Computed values

When RbAuS in Cmcm is calculated with r2SCAN+rVV10, the total magnetic moment per formula unit is 0.00 μB. We ran r2SCANh on Ga26SbN27 in Fm-3m and found that its total magnetic moment per formula unit is 0.00 μB.